{"compound": "TiGe2O6", "space_group": "C2/c", "system": "at T = 600 K", "method": "DFT (r2SCAN)", "volumetric specific heat at constant volume [MJ/(m³ K)]": 2.89}